Calculated properties

r2SCAN+rVV10 run on CoF2(100) with a ZnF2(100) overlayer finished: work of separation per unit area = 1.77 J/m2, shortest interatomic distance across the interface = 2.00 Å, interface dipole barrier = 0.0757 eV
r2SCAN+rVV10 run on TiNiSn(110) with an Ag3PO4(110) overlayer finished: work of separation per unit area = 2.50 J/m2, shortest interatomic distance across the interface = 1.91 Å, interface dipole barrier = 0.266 eV
r2SCAN+rVV10 run on K3Bi(10-11) with a TiSi(110) overlayer (remark: this method failed a lab check: work of separation) finished: work of separation per unit area = 0.80 J/m2
r2SCAN+rVV10 run on TiN(100) with a MoP(10-11) overlayer finished: work of separation per unit area = 2.25 J/m2, shortest interatomic distance across the interface = 2.19 Å, work function difference (MoP minus TiN) = 1.38 eV
r2SCAN+rVV10 run on Fm-3m ScSb(100) on I41/a BaMoO4(001) (remark: this method failed a lab check: work of separation) finished: work of separation per unit area = 0.972 J/m2
r2SCAN+rVV10 run on AgAlTe2(110) with a ZrH2(101) overlayer, fit 2 (remark: this method failed a lab check: work of separation) finished: work of separation per unit area = 0.938 J/m2
r2SCAN+rVV10 run on Cd(0001) with an Ir3Si(101) overlayer, fit 3 finished: work of separation per unit area = 2.41 J/m2, shortest interatomic distance across the interface = 2.66 Å, work function difference (Ir3Si minus Cd) = 1.28 eV
r2SCAN+rVV10 run on ZnSe(110) with a SrAu2O4(110) overlayer finished: work of separation per unit area = 1.17 J/m2, shortest interatomic distance across the interface = 1.84 Å, interface dipole barrier = -0.27 eV
r2SCAN+rVV10 run on NaBiO3(0001) with an AlF3(0001) overlayer finished: work of separation per unit area = 0.173 J/m2, shortest interatomic distance across the interface = 2.45 Å, interface dipole barrier = -0.0232 eV
r2SCAN+rVV10 run on I4/mcm Ir3Si(101) on P4/ncc Sr3SiO5(110) (remark: this method failed a lab check: work of separation) finished: work of separation per unit area = 1.31 J/m2
r2SCAN+rVV10 run on Sr-terminated SrHfO3(101)–Hf(0001) interface (remark: this method failed a lab check: a work of adhesion's change between two substrates) finished: interface separation energy = 1.39 J/m2, adhesion work (no more than twice the surface energy of the metal) = 1.39 J/m2, Young–Dupré contact angle = 111 deg
r2SCAN+rVV10 run on NdNbO4(010) with a ZrSi2(001) overlayer (remark: this method failed a lab check: work of separation) finished: work of separation per unit area = 1.06 J/m2
r2SCAN+rVV10 run on GeSe(001) with a SrZn2As2(0001) overlayer finished: work of separation per unit area = 0.42 J/m2, shortest interatomic distance across the interface = 2.36 Å, interface dipole barrier = 0.14 eV
r2SCAN+rVV10 run on Pnma CaTiO3(001) on P21/c La2Si2O7(011) finished: work of separation per unit area = 0.940 J/m2, shortest interatomic distance across the interface = 2.30 Å, interface dipole barrier = 0.226 eV
r2SCAN+rVV10 run on Fm-3m Ag(111) on P3121 GaAsO4(0001), fit 3 (remark: this method failed a lab check: work of separation) finished: work of separation per unit area = 1.21 J/m2
r2SCAN+rVV10 run on P63/mmc WSe2(0001) on P-4m2 AlInAs2(112) [zincblende (110)] finished: work of separation per unit area = 0.25 J/m2, shortest interatomic distance across the interface = 3.41 Å, interface dipole barrier = -0.05 eV
r2SCAN+rVV10 run on hexagonal CdS(10-10) with an AgBr(111) overlayer finished: work of separation per unit area = 0.763 J/m2, shortest interatomic distance across the interface = 2.42 Å, interface dipole barrier = 0.0198 eV
r2SCAN+rVV10 run on MgS(100) with a Ca4Bi2O(001) overlayer finished: work of separation per unit area = 0.432 J/m2, shortest interatomic distance across the interface = 2.99 Å, interface dipole barrier = 0.220 eV
r2SCAN+rVV10 run on Al-terminated Ti2AlC(0001)–Ti(0001) interface (remark: this method failed its lab check) finished: interface separation energy = 3.62 J/m2, adhesion work (no more than twice the surface energy of the metal) = 3.62 J/m2
r2SCAN+rVV10 run on TiS2(0001) with an AuSn4(001) overlayer (remark: this method failed a lab check: work of separation) finished: work of separation per unit area = 0.69 J/m2
r2SCAN+rVV10 run on Au(111) with an YRh2(111) overlayer finished: work of separation per unit area = 3.09 J/m2, shortest interatomic distance across the interface = 2.75 Å, work function difference (YRh2 minus Au) = -1.86 eV
r2SCAN+rVV10 run on K3P(0001) with a GeSb2Te4(0001) overlayer finished: work of separation per unit area = 0.47 J/m2, shortest interatomic distance across the interface = 3.41 Å, interface dipole barrier = 2.15 eV
r2SCAN+rVV10 run on GeSb2Te4(0001) with a PrH2(111) overlayer (remark: this method failed a lab check: work of separation) finished: work of separation per unit area = 1.01 J/m2
r2SCAN+rVV10 run on AlN(11-20) with a K2HgO2(101) overlayer finished: work of separation per unit area = 1.15 J/m2, shortest interatomic distance across the interface = 1.83 Å, interface dipole barrier = -4.01 eV
r2SCAN+rVV10 run on P4/mmm TiAl(101) on P21/c MoO2(10-1) finished: work of separation per unit area = 3.66 J/m2, shortest interatomic distance across the interface = 1.90 Å, work function difference (TiAl minus MoO2) = -0.392 eV
r2SCAN+rVV10 run on MnTe(0001) with a PtGe(101) overlayer (remark: this method failed a lab check: work of separation) finished: work of separation per unit area = 1.04 J/m2
r2SCAN+rVV10 run on RbNdSe2(0001) with a MgIn2S4(100) overlayer finished: work of separation per unit area = 0.537 J/m2, shortest interatomic distance across the interface = 2.53 Å, interface dipole barrier = 3.44 eV
r2SCAN+rVV10 run on RbDyS2(0001) with a Bi2In4S9(101) overlayer finished: work of separation per unit area = 0.80 J/m2, shortest interatomic distance across the interface = 2.85 Å, interface dipole barrier = 2.64 eV
r2SCAN+rVV10 run on InSe(0001) (P-6m2) with a rhombohedral Al2O3(0001) overlayer finished: work of separation per unit area = 0.390 J/m2, shortest interatomic distance across the interface = 2.84 Å, interface dipole barrier = 0.324 eV
r2SCAN+rVV10 run on Al(111) on AlF3(10−10) (rhombohedral trifluoride structure) (remark: this method failed a lab check: a work of adhesion's change between two substrates) finished: interface separation energy = 0.16 J/m2, adhesion work (no more than twice the surface energy of the metal) = 0.16 J/m2, Young–Dupré contact angle = 148 deg
r2SCAN+rVV10 run on rhombohedral GeTe(11-20) with an As2Se3(010) overlayer finished: work of separation per unit area = 0.37 J/m2, shortest interatomic distance across the interface = 3.24 Å, interface dipole barrier = -0.23 eV
r2SCAN+rVV10 run on Pm-3n Nb3Au(111) on R-3m Bi2Te3(0001) (remark: this method failed a lab check: work of separation) finished: work of separation per unit area = 2.18 J/m2